At the DFT-HSE06 level, Sc2HfN2 (space group Immm) shows a unit cell volume (10 atoms) of 138.7 Å³ and a volume per atom of 13.87 Å³.

According to DFT-r2SCAN, ReOs2Al3Ge2 (space group P4/mmm) has a unit cell volume (Z = 1) of 111.5 Å³.

According to HSE06+D3(BJ), triclinic AgAs$_2$F$_{12}$ (space group P-1) has a unit cell volume of 205.7 Å³, a number of atoms in the cell of 15 and a volume per atom of 13.71 Å³.

According to vdW-DF2, rhombohedral Sn$_3$CdSSe$_3$ (space group R3m) (remark: doubtful: the cell's symmetry or starting geometry may have kept it from a lower structure) has a unit cell volume (hexagonal axes) of 729.4 Å³ and a number of atoms in the cell of 24.

According to DFT-HSE06, Al3Ga (space group Pm-3m) has a unit cell volume of 66.26 Å³ and a number of formula units Z of 1.

At the PBE0 level, cubic Ra$_{16}$Lu$_8$Ta$_7$NbO$_{48}$ (space group Fm-3m) shows a unit cell volume (320 atoms) of 4848 Å³.

According to DFT-r2SCAN, tetragonal Co$_2$NiSi (space group I-4m2) has a unit cell volume of 84.08 Å³, a number of formula units Z of 2 and a volume per atom of 10.51 Å³.

According to rVV10, monoclinic CoAsO$_4$ (space group C2/m) has a unit cell volume of 128.3 Å³ and a number of atoms in the cell of 12.

At the PET-MAD-S 1.6 (machine-learned potential) level, ZrNb6Au (space group Amm2) shows a unit cell volume of 296.6 Å³ and a number of atoms in the cell of 16.

According to DFT-PBE, fluorite-type LaH2 (space group Fm-3m) has a unit cell volume of 182.0 Å³ and a number of atoms in the cell of 12.

According to DFT-PBEsol, Ti2PtSiGe (space group Cmmm) has a unit cell volume of 299.1 Å³, a number of formula units Z of 4 and a volume per atom of 14.95 Å³.

According to DFT-r2SCAN, Zr3Si2 (space group P4/mbm) has a unit cell volume (10 atoms) of 187.2 Å³ and a volume per atom of 18.72 Å³.

According to DFT (LDA), orthorhombic In$_5$GaAs$_4$Sb$_2$ (space group C222) has a unit cell volume of 686.3 Å³, a number of atoms in the cell of 24 and a volume per atom of 28.60 Å³.

According to DFT-r2SCAN, orthorhombic Cs$_2$KCuSiTe$_4$ (space group P2$_1$2$_1$2$_1$) has a unit cell volume of 1362 Å³ and a number of atoms in the cell of 36.

At the r2SCAN+D3(BJ) level, monoclinic ZrS$_3$ (zirconium trisulfide) (space group P2$_1$/m) shows a unit cell volume (8 atoms) of 166.2 Å³.

At the rev-vdW-DF2 level, trigonal GeSi$_2$C$_3$ (space group P3m1) shows a unit cell volume of 69.45 Å³ and a number of formula units Z of 1.

According to DFT-r2SCAN, tetragonal Na$_2$AgAl$_4$Si$_2$ (space group P4/nmm) has a unit cell volume (Z = 2) of 358.7 Å³ and a volume per atom of 19.93 Å³.

At the r2SCAN+rVV10 level, monoclinic CuInTeS (space group Cc) shows a unit cell volume of 400.6 Å³, a number of atoms in the cell of 16 and a volume per atom of 25.04 Å³.

At the DFT-PBE level, Ge5SiN8 (space group Pm) shows a unit cell volume of 174.7 Å³, a number of formula units Z of 1 and a volume per atom of 12.48 Å³.

According to HSE06+D3, cubic RuSe$_2$ (ruthenium diselenide) (space group Pa-3) has a unit cell volume of 201.6 Å³ and a number of formula units Z of 4.

At the r2SCAN+rVV10 level, hexagonal ThIr$_3$B$_2$ (space group P6/mmm) shows a unit cell volume of 82.98 Å³, a number of atoms in the cell of 6 and a volume per atom of 13.83 Å³.

At the rev-vdW-DF2 level, orthorhombic silicon diselenide shows a unit cell volume (Z = 4) of 333.1 Å³.

At the HSE06+D3 level, WZ indium arsenide shows a unit cell volume (Z = 2) of 109.4 Å³ and a volume per atom of 27.35 Å³.

According to BEEF-vdW, HfPtCu2 (space group P4/mmm) has a unit cell volume (4 atoms) of 62.67 Å³.

At the DFT-r2SCAN level, orthorhombic TaCo$_2$B$_4$ (space group Immm) shows a unit cell volume (Z = 2) of 116.8 Å³ and a volume per atom of 8.346 Å³.

At the PBE+D4 level, rock-salt sodium chloride (space group Fm-3m) shows a unit cell volume (Z = 4) of 182.0 Å³.

At the DFT-PBE level, orthorhombic CoAg (space group Cmmm) shows a unit cell volume of 59.00 Å³ and a number of atoms in the cell of 4.

At the PET-OMAD-S+D3(BJ) (machine-learned potential) level, trigonal Mg$_2$Ga$_2$Se$_3$Te$_2$ (space group P-3m1) shows a unit cell volume (Z = 1) of 218.4 Å³.

According to r2SCAN+SOC, Ti3IrGa5 (space group P-62m) has a unit cell volume of 141.1 Å³, a number of atoms in the cell of 9 and a volume per atom of 15.68 Å³.

According to DFT-r2SCAN, hexagonal Ta$_6$VSiC$_4$ (space group P-6m2) has a unit cell volume of 157.2 Å³, a number of atoms in the cell of 12 and a volume per atom of 13.10 Å³.

According to DFT-r2SCAN, rhombohedral H$_3$AsO$_3$ (arsenous acid) (space group R-3) has a unit cell volume (hexagonal axes, Z = 6) of 467.5 Å³.

According to MACE-MPA-0 (machine-learned potential), PbTiO3 (space group R32) has a unit cell volume (hexagonal axes, 30 atoms) of 415.5 Å³ and a volume per atom of 13.85 Å³.